Calculated properties

formula & symmetry & case & method & remark & electron effective mass [m_e] & experiment \\
\hline
orthorhombic Ta2O5 (tantalum pentoxide) & Pmmn & -1.5% uniaxial strain along [001] & DFT-PBE & - & 0.40 & - \\
hexagonal sodium antimonide & P63/mmc & - & revPBE & - & 0.08 & - \\
rhombohedral Mg2TiSnO6 & R3 & - & DFT-PBEsol & - & 0.79 & - \\
zinc-blende cadmium telluride & - & - & PBEsol+D3 & - & 0.05 & electron mass 0.11 m_e (density-of-states) \\
PtSe2 (platinum diselenide) & - & nanosheet, +1% uniaxial strain in its plane, at right angles to a shortest lattice vector, other dimensions held & GFN1-xTB (tight binding) & doubtful & 0.45 & - \\
O3-sodium cobalt oxide & - & - & DFT-PBEsol & - & 1.06 & - \\
tetragonal InBN2 & P-4m2 & - & DFT-PBEsol & - & 0.16 & - \\
antifluorite lithium selenide & Fm-3m & +1.6% uniaxial strain along [001], other dimensions held & DFT-PBE & - & 0.38 & - \\
fluorite CdF2 & Fm-3m & at 10 GPa & PBE+SOC & - & 0.39 & CdF2 (Fm-3m) at ambient pressure: electron mass 0.4 m_e \\
rutile tin dioxide & - & at 3 GPa & DFT-PBEsol & - & 0.19 & SnO2 (P42/mnm) at ambient pressure: electron mass 0.3 m_e (density-of-states) \\
cubic ordered AlAs0.75P0.25 & P-43m & - & DFT-PBEsol & - & 0.30 & - \\
cubic Cu2O (cuprous oxide) & Pn-3m & - & DFT-PBEsol & - & 0.95 & electron mass 0.99 m_e (cuprite, polaron mass, before polaron correction) \\
NaSbF6 & Fm-3m & at 1.5 GPa & DFT-PBEsol & - & 0.89 & - \\
cubic BN (boron nitride) & F-43m & - & GLLB-SC & - & 0.39 & - \\
monoclinic Al4GaAsSb4 & Cm & - & DFT-r2SCAN & - & 0.23 & - \\
hexagonal ordered Mg0.5Zn0.5O & P-6m2 & -3% biaxial strain in the (0001) plane, other dimensions held & r2SCAN+D3(BJ) & - & 0.29 & - \\